Computed values

| formula | symmetry | case | method | result |
|---|---|---|---|---|
| Sr3GeO5 | P4/ncc | at 300 K | DFT-r2SCAN | median free path (heat carriers) 9.6 nm; median speed (heat carriers) 2.2 km/s; median lifetime (heat carriers) 4.7 ps |
| Cu (001)/Ti-terminated 211 MAX-type Ti2AlC (0001) stack | - | - | r2SCAN+rVV10 | spacing 2.13 Å |
| Ga2AgLiTe4 | I-42m | temperature: 300 | r2SCAN+rVV10 | lattice thermal conductivity in its best direction at 300 K by the Boltzmann equation in r2SCAN 3.34 W/(m K); mean lattice thermal conductivity with one isotope of each element at 300 K by the Boltzmann equation in r2SCAN 2.83 W/(m K); share of the heat-carrying phonons' scattering that is by four-phonon collisions at 300 K by the Boltzmann equation in r2SCAN 21.9 %; free path beyond which half of the heat is carried at 300 K by the Boltzmann equation in r2SCAN 38.6 nm; lattice thermal conductivity along a at 300 K by the Boltzmann equation in r2SCAN 3.34 W/(m K); lattice thermal conductivity along b at 300 K by the Boltzmann equation in r2SCAN 3.34 W/(m K) |
| Sc5In3N8 | R-3m | - | DFT-r2SCAN | lowest optical phonon at the zone centre (negative if imaginary) 62.43 cm⁻¹; mean lattice thermal conductivity at 300 K 11.13 W/(m K); lattice thermal conductivity along the c axis at 300 K 9.193 W/(m K); mean lattice thermal conductivity at 300 K with a single isotope of each element 11.14 W/(m K) |
| C12H14ClNO2S | P-1 | - | r2SCAN+rVV10 | volume 10.0 Å³/atom |
| indium(III) telluride | Cc | - | r2SCAN+rVV10 | electrons per atom (filled shells, In 5s) 1.1; band centre from the valence band top (filled shells, In 5s) -6.21 eV; electrons per atom (filled shells, In 5p) 1.7; electrons per atom (filled shells, Te 5s) 1.7; band centre from the valence band top (filled shells, Te 5s) -11.02 eV; electrons per atom (filled shells, Te 5p) 4.3 |
| TaInBa2S6 | P21/c | - | r2SCAN+SOC | r2SCAN gap with the coupling 1.20 eV |
| WTeBr9 | P21/m | - | DFT-HSE06 | sizes of the largest moments within atomic spheres (W) 0.64 μB |
| In3AgAs2S2(0 0 1) surface | P-4m2 | half a layer of Ag termination above S, from the bulk band edges | DFT-HSE06 | surface electron affinity 5.03 eV |
| Ti4NiSb2 | I4/mcm | - | DFT-r2SCAN | elastic constant (C11) 167 GPa; elastic constant (C12) 42.3 GPa; elastic constant (C13) 63.7 GPa; elastic constant (C33) 207 GPa; elastic constant (C44) 59.0 GPa; elastic constant (C66) 58.2 GPa |
| FeSi-type ruthenium monosilicide | - | In_Si | DFT-HSE06 | transition level above valence band (0/-1) 0.01 eV; transition level below conduction band (0/-1) 0.75 eV |
| BiGaPd4 | Pmna | - | DFT-r2SCAN | states at the Fermi level 0.38 per eV per atom |
| Cu2ScLaO4 | P-3m1 | - | DFT-PBEsol | lowest optical phonon at the zone centre (negative if imaginary) 35.68 cm⁻¹; mean electronic relative permittivity 5.656; long-wavelength refractive index (mean over directions) 2.378; birefringence (extraordinary less ordinary index) -0.117 |
| Zr6ZnS2 | Pnnm | - | DFT-r2SCAN | resistivity times mean free path along worst axis 55.8 ×10⁻¹⁶ Ω m² |
| K3Sb7O9S3 | P63 | - | DFT-r2SCAN | bulk modulus 29 GPa |
| MoZnAl2 | I4/mmm | - | DFT-r2SCAN | interband ε2 (0.5 eV) 3.1; interband ε2 (0.75 eV) 4.8; interband ε2 (1 eV) 7.8; interband ε2 (1.25 eV) 8.5; interband ε2 (1.5 eV) 8.8; interband ε2 (2 eV) 12 |